GW (G₀W₀@PBE) run on α-ditantalum carbide (remark: doubtful) finished: Fermi-surface average of v_F = 4.156 10⁵ m/s
DFT-HSE06 run on AuSn2In (space group I4/mmm), on the lattice of AuAg2In (remark: doubtful) finished: Fermi-surface average of v_F = 15.76 10⁵ m/s
DFT-PBEsol run on In2Pb (space group Fm-3m, #225) finished: Fermi-surface average of v_F = 7.733 10⁵ m/s, C11 = 37.85 GPa, C12 = 38.05 GPa, C44 = 1.28 GPa
DFT-r2SCAN run on L12 GeNi3 (space group Pm-3m, #221) finished: Fermi-surface average of v_F = 1.517 10⁵ m/s
DFT-HSE06 run on InMg (space group C2/m, #12) (remark: doubtful) finished: Fermi-surface average of v_F = 12.67 10⁵ m/s
MS2 run on GeCu (space group P63/mmc) (remark: doubtful) finished: Fermi-surface average of v_F = 10.30 10⁵ m/s
vdW-DF2 run on L12 TiPt3 (space group Pm-3m) finished: Fermi-surface average of v_F = 2.009 10⁵ m/s
DFT-r2SCAN run on LaTi2Zn (space group P4/mmm, #123) finished: Fermi-surface average of v_F = 2.789 10⁵ m/s, direction-averaged Drude plasma frequency = 3.316 eV, ω_p (basal plane) = 3.643 eV, bulk resistivity × MFP, directional mean = 16.96 10⁻¹⁶ Ω m², resistivity–mean free path product in the basal plane = 14.31 10⁻¹⁶ Ω m², ρ × λ parallel to the c axis = 26.93 10⁻¹⁶ Ω m²